Simulation summary

Formula  Symmetry  System  Functional  Remark  Result
Rb3CrF6  Fm-3m  -  r²SCAN+U  -  local magnetic moment on Cr 2.41 μB
Cr₄Mo₂V  R3̄m, no. 166  -  MACE-MPA-0 (machine-learned potential)  -  elastic constant C44 123.3 GPa; isotropic Poisson ratio (VRH) 0.346; polycrystalline longitudinal elastic wave velocity vl 7.072 km s⁻¹; polycrystalline transverse sound velocity 3.432 km s⁻¹; Debye temperature ΘD from the average sound velocity 485.2 K
CdTe  P6₄22, no. 181  Y at the Cd position (Y(Cd))  r²SCAN+rVV10 with HSE06 band edges  -  (+1/0) donor level above the valence band 0.92 eV; (+1/0) donor level below the conduction band 0.00 eV
Ca₃N₆Sc₂Ta  C2/m, no. 12  -  DFT (r2SCAN)  -  bare plasma frequency ωpl 2.58 eV; vF,rms 2.84 ×10⁵ m/s; product of resistivity and mean free path 22.7 ×10⁻¹⁶ Ω m²; lowest free-carrier plasma energy 2.30 eV; plasma frequency along the direction where it is highest 2.71 eV; figure of merit ρλ along the optimal transport axis 20.8 ×10⁻¹⁶ Ω m²
AgPS₅Ti  P1̄, no. 2  -  hybrid DFT (HSE06)  -  calculated monolayer band gap 1.81 eV
As₄Ca₂HfSc  P2/m, no. 10  -  DFT (r2SCAN)  -  K0 73 GPa
amorphous Si₂₃.₉Y₁₁.₃O₆₄.₈  -  -  DFT (r2SCAN)  a learned potential made the glass  εs 8.058
CaHfNi₂  P4/mmm, no. 123  -  DFT (r2SCAN)  -  atomic volume 18 Å³/atom
O₆SbTiY  P312, no. 149  -  r²SCAN+rVV10  -  net spin moment 0.0 μB/atom
Pb2AlTaO6  Fm-3m  -  DFT (PBEsol)  -  lowest ω_opt(Γ) (< 0 if imaginary) 23.63 cm-1; average high-frequency dielectric constant 6.593; directionally averaged long-wavelength refractive index 2.568; ne − no 0.000
K₃NaPa₂Te₆  C2/m, no. 12  -  r²SCAN+rVV10  -  K 3p PDOS per atom integrated over occupied states 6.0; barycentre of the filled part of the K 3p band referenced to the valence band edge Ev -14.40 eV; Pa 6d PDOS per atom integrated over occupied states 2.5; Pa 5f PDOS per atom integrated over occupied states 1.8; barycentre of the filled part of the Pa 5f band referenced to the valence band edge Ev -0.68 eV; Te 5s PDOS per atom integrated over occupied states 1.7
amorphous Al₂₉Mg₁₀Hf₂.₅O₅₈.₅  -  -  r²SCAN+rVV10  a learned potential made the glass  Cahill minimum lattice thermal conductivity at room temperature 1.3 W/m·K; high-temperature minimum thermal conductivity (Cahill model) 1.7 W/m·K; longitudinal wave velocity 7.04 km s⁻¹; shear sound velocity 3.85 km s⁻¹
CoLi₂O₈W₂  P1̄, no. 2  at 300 K  r²SCAN+U  -  a-axis lattice thermal conductivity of a single 100 nm grain 4.0 W/m·K; b-axis κph within one 100 nm crystallite 3.5 W/m·K; lattice thermal conductivity along the c axis within a single 100 nm grain 3.4 W/m·K
Mo₂O₇Y₂ pyrochlore  -  -  hybrid DFT (HSE06)  -  largest on-site spin moment 1.802 μB
Rh₆YZn₅  Immm, no. 71  -  DFT (r2SCAN)  -  electric field gradient (EFG) Vzz at yttrium nuclei 0.72 ×10²¹ V/m²; Y-site field-gradient asymmetry parameter 0.23
Al₁₁GaMg₁₇(110) slab  Cm, no. 8  top layer half a plane of Mg, then GaAl  DFT (r2SCAN)  -  work function 3.8 eV